Simulation summary

| Crystal | Symmetry | Functional | Result |
|---|---|---|---|
| Fe3CoPdNi | Amm2 | EAM (force field) | conventional cell volume (Z = 2) 145.5 Å³; volume per atom 12.13 Å³ |
| Sr2YTaO6 | R-3 | r2SCAN | volume of the conventional unit cell (hexagonal axes, Z = 3) 424.8 Å³ |
| Al₄Ga₂LuP₇ | Imm2 | r2SCAN | volume of the conventional unit cell (28 atoms) 603.0 Å³ |
| Ru₂HfSc₂ | P3̄m1 | r2SCAN | unit cell volume (5 atoms) 97.16 Å³; volume per atom 19.43 Å³ |
| SnCoCuSe₄ | Imma | PBEsol | unit cell volume (Z = 4) 570.6 Å³; volume per atom 20.38 Å³ |
| Cu3Ga2VO6 | P63/mcm | r2SCAN+U | cell volume V 267.1 Å³; number of atoms in the cell 24 |
| rutile RhO₂ | - | r2SCAN | volume of the conventional unit cell 62.12 Å³; number of formula units Z 2 |
| MgTe | I4/m | SevenNet-l3i5 (machine-learned potential) | volume of the conventional unit cell (Z = 8) 514.7 Å³ |
| ordered In₀.₂₅Ga₀.₇₅P | Pm | r2SCAN+D3(BJ)-ATM | cell volume 170.6 Å³; number of atoms in the cell 8 |
| ScOF | R3̄m | r2SCAN+D4 | conventional cell volume (hexagonal axes) 193.1 Å³; number of formula units Z 6 |
| Cu₂HfP₂ | P3̄m1 | r2SCAN | unit cell volume 76.00 Å³; number of formula units Z 1 |
| Sr₈Se₅S₂ | I4/mmm | r2SCANh | unit-cell volume (30 atoms) 954.0 Å³; volume per atom 31.80 Å³ |
| CuLa₄N₂ | Cmcm | r2SCAN | unit-cell volume 645.4 Å³; number of formula units Z 4 |
| LaDyCu2Si2 | P-3m1 | r2SCAN | unit cell volume 121.0 Å³; number of formula units Z 1 |
| BiYLu₂O₆ | R3 | MACE-MPA-0+D3(BJ) (machine-learned potential) | volume of the unit cell (hexagonal axes) 432.7 Å³; number of formula units Z 3 |
| KTlCl₂ | R3̄m | HSE06 | cell volume V (hexagonal axes) 399.6 Å³; number of atoms in the cell 12 |
| MnGe | P213 | PBEsol | conventional cell volume 102.5 Å³; number of atoms in the cell 8 |
| AlNi₂AgO₆ | C2/m | r2SCAN | conventional cell volume (Z = 2) 227.2 Å³ |
| PdAu₄La | F4̄3m | r2SCAN | cell volume V (24 atoms) 479.6 Å³; volume per atom 19.98 Å³ |
| CuAl2-type Zr₂Rh | - | PBEsol | volume of the conventional unit cell 230.4 Å³; number of formula units Z 4 |
| PbPd₂Gd₂ | P4/mbm | PBEsol | volume of the unit cell (10 atoms) 221.9 Å³; volume per atom 22.19 Å³ |
| W5Se2 | I4/mmm | rVV10 | volume of the conventional unit cell 253.6 Å³; number of atoms in the cell 14 |
| NbTiN₂ | I4₁/amd | rev-vdW-DF2 | volume of the unit cell (Z = 4) 163.4 Å³; volume per atom 10.21 Å³ |
| Ni₃Nb₂P₄ | P2₁/m | r2SCAN+rVV10 | volume of the unit cell (18 atoms) 249.3 Å³ |